Computed values

Q: What does PBE give for Cl2 Cs1 Rb1 (P3̄m1)?
A: The unit cell volume is 167.0 Å³ and the number of formula units Z is 1.

Q: What does PET-OMat-S (machine-learned potential) give for Co1 Mn1 Ni1 Pd1 (C2/m)?
A: The unit cell volume is 203.3 Å³, the number of formula units Z is 4 and the volume per atom is 12.71 Å³.

Q: What does r2SCAN give for Sc2Al2Sn (P4/mbm)?
A: The unit cell volume is 206.7 Å³, the number of formula units Z is 2 and the volume per atom is 20.67 Å³.

Q: What does PBE give for A15 Cr₃Ir?
A: The unit cell volume (8 atoms) is 101.8 Å³ and the volume per atom is 12.73 Å³.

Q: What does HSE06 give for Ag2 Be1 Se4 Si1 (I4̄)?
A: The unit cell volume (Z = 2) is 358.7 Å³.

Q: What does r2SCAN give for Au3 Ba1 Ga1 S4 (C2/m)?
A: The unit cell volume (36 atoms) is 954.0 Å³.

Q: What does PBEsol give for Ga3 In2 N4 Sb1 (R3m)?
A: The unit cell volume (hexagonal axes, 30 atoms) is 478.9 Å³ and the volume per atom is 15.96 Å³.

Q: What does LDA give for V3NbFe2 (P4/mmm)?
A: The unit cell volume is 74.84 Å³ and the number of formula units Z is 1.

Q: What does PET-OMat-S (machine-learned potential) give for As1 P5 Ta6 (P6̄2m)?
A: The unit cell volume (Z = 1) is 193.7 Å³.

Task: estimate the r2SCAN+U result for Ca12 Co7 Fe1 O24 (P2).
Answer: unit cell volume (44 atoms) 491.9 Å³

Task: estimate the r2SCAN result for Al8 C7 Hf1 (R3m).
Answer: unit cell volume (hexagonal axes) 560.2 Å³, number of atoms in the cell 48 and volume per atom 11.67 Å³

Q: What does r2SCAN give for K2AgNbS4 (Fddd)?
A: The unit cell volume (64 atoms) is 1790 Å³.

Task: estimate the r2SCAN+rVV10 result for PbSeBr6 (R-3).
Answer: unit cell volume (hexagonal axes) 746.2 Å³ and number of formula units Z 3

Task: estimate the r2SCAN+rVV10 result for Se1 Zr1 (I4₁md).
Answer: unit cell volume 159.7 Å³ and number of formula units Z 4

Q: What does SevenNet-0 (machine-learned potential) give for Ba4 Li1 Nb3 O12 (Im3̄m)?
A: The unit cell volume is 580.7 Å³, the number of formula units Z is 2 and the volume per atom is 14.52 Å³.

Q: What does MACE-MPA-0+D3(BJ) (machine-learned potential) give for Br2 Cl2 Zr1 (P2)?
A: The unit cell volume is 303.6 Å³, the number of formula units Z is 2 and the volume per atom is 30.36 Å³.

Q: What does SevenNet-l3i5 (machine-learned potential) give for Hf1 O8 Sr4 Zr1 (P2/m)?
A: The unit cell volume is 214.1 Å³ and the number of formula units Z is 1.

Q: What does CHGNet 0.3.0 (machine-learned potential) give for Cd5 Mg1 S5 Se1 (P31m)?
A: The unit cell volume (12 atoms) is 315.7 Å³.

Q: What does r2SCAN give for Au2 K2 Te4 Ti1 (C222)?
A: The unit cell volume is 562.8 Å³ and the number of atoms in the cell is 18.

Task: estimate the PBEsol result for Au3 Mg6 Sn1 (P4/mmm).
Answer: unit cell volume 193.3 Å³ and number of formula units Z 1

Q: What does r2SCAN give for O12 Ru2 Y5 (C2/m)?
A: The unit cell volume is 493.2 Å³, the number of atoms in the cell is 38 and the volume per atom is 12.98 Å³.

Q: What does HSE06+D3 give for CaO4Cl2 (Ccce)?
A: The unit cell volume is 420.2 Å³, the number of atoms in the cell is 28 and the volume per atom is 15.01 Å³.

Q: What does r2SCAN give for LiY2O3 (Immm)?
A: The unit cell volume (12 atoms) is 142.2 Å³ and the volume per atom is 11.85 Å³.

Task: estimate the MACE-MPA-0 (machine-learned potential) result for Cd6As3Sb (R-3m).
Answer: unit cell volume (hexagonal axes) 843.8 Å³ and number of formula units Z 3